When Ti₃NbSn₂ (space group No. 164) is calculated with DFT (r2SCAN), the plasma frequency is 1.98 eV, the rms Fermi velocity is 2.25 ×10⁵ m/s, the resistivity times mean free path is 30.3 ×10⁻¹⁶ Ω m², the lowest plasma frequency is 1.82 eV, the highest plasma frequency is 2.27 eV and the resistivity times mean free path along best axis is 22.6 ×10⁻¹⁶ Ω m².
We ran DFT (r2SCAN) on Ta4Nb5Ru (space group P4/mmm) and found that its plasma frequency is 6.46 eV, its rms Fermi velocity is 5.23 ×10⁵ m/s, its resistivity times mean free path is 6.65 ×10⁻¹⁶ Ω m², its lowest plasma frequency is 4.21 eV, its highest plasma frequency is 7.32 eV and its resistivity times mean free path along best axis is 5.17 ×10⁻¹⁶ Ω m².
When TiTa₃In₂C₂ (space group No. 156) is calculated with DFT (r2SCAN), the plasma frequency is 3.57 eV, the rms Fermi velocity is 4.45 ×10⁵ m/s, the resistivity times mean free path is 19.0 ×10⁻¹⁶ Ω m², the lowest plasma frequency is 2.25 eV, the highest plasma frequency is 4.07 eV and the resistivity times mean free path along best axis is 14.8 ×10⁻¹⁶ Ω m².
When Y₁₂Fe₆Al (space group No. 204) is calculated with DFT (r2SCAN), the plasma frequency is 1.68 eV, the rms Fermi velocity is 1.79 ×10⁵ m/s, the resistivity times mean free path is 32.8 ×10⁻¹⁶ Ω m² and the spin polarisation of current is 0.0 %.
We ran DFT (r2SCAN) on SrNiGe (space group No. 12) and found that its plasma frequency is 2.97 eV, its rms Fermi velocity is 3.65 ×10⁵ m/s, its resistivity times mean free path is 23.3 ×10⁻¹⁶ Ω m², its lowest plasma frequency is 2.17 eV, its highest plasma frequency is 3.68 eV and its resistivity times mean free path along best axis is 15.4 ×10⁻¹⁶ Ω m².
When WCo₇ (space group No. 225) is calculated with DFT (r2SCAN), the plasma frequency is 4.20 eV, the rms Fermi velocity is 2.84 ×10⁵ m/s, the resistivity times mean free path is 9.44 ×10⁻¹⁶ Ω m² and the spin polarisation of current is -37 %.
When MgAgGa₄ (space group No. 216) is calculated with DFT (r2SCAN), the plasma frequency is 9.42 eV, the rms Fermi velocity is 13.4 ×10⁵ m/s and the resistivity times mean free path is 8.03 ×10⁻¹⁶ Ω m².
When MnPt₈Zn₂ (space group No. 12) is calculated with DFT (r2SCAN), the plasma frequency is 2.76 eV, the rms Fermi velocity is 2.55 ×10⁵ m/s, the resistivity times mean free path is 20.1 ×10⁻¹⁶ Ω m², the lowest plasma frequency is 2.62 eV, the highest plasma frequency is 3.00 eV and the resistivity times mean free path along best axis is 19.1 ×10⁻¹⁶ Ω m².
We ran DFT (r2SCAN) on AgIr3O9 (space group P21/m) and found that its plasma frequency is 1.75 eV, its rms Fermi velocity is 1.52 ×10⁵ m/s, its resistivity times mean free path is 27.3 ×10⁻¹⁶ Ω m², its lowest plasma frequency is 1.04 eV, its highest plasma frequency is 2.04 eV and its resistivity times mean free path along best axis is 20.9 ×10⁻¹⁶ Ω m².
When La₂Ni₄RhSi₃ (space group No. 115) is calculated with DFT (r2SCAN), the plasma frequency is 3.79 eV, the rms Fermi velocity is 3.35 ×10⁵ m/s, the resistivity times mean free path is 12.3 ×10⁻¹⁶ Ω m², the lowest plasma frequency is 2.13 eV, the highest plasma frequency is 4.39 eV and the resistivity times mean free path along best axis is 9.29 ×10⁻¹⁶ Ω m².
When Pd7Bi3 (space group C2/m) is calculated with DFT (r2SCAN), the plasma frequency is 3.53 eV, the rms Fermi velocity is 4.36 ×10⁵ m/s, the resistivity times mean free path is 18.7 ×10⁻¹⁶ Ω m², the lowest plasma frequency is 3.38 eV, the highest plasma frequency is 3.61 eV and the resistivity times mean free path along best axis is 18.0 ×10⁻¹⁶ Ω m².
We ran DFT (r2SCAN) on BaPdIn (space group No. 57) and found that its plasma frequency is 2.72 eV, its rms Fermi velocity is 3.86 ×10⁵ m/s, its resistivity times mean free path is 29.5 ×10⁻¹⁶ Ω m², its lowest plasma frequency is 1.23 eV, its highest plasma frequency is 3.31 eV and its resistivity times mean free path along best axis is 19.5 ×10⁻¹⁶ Ω m².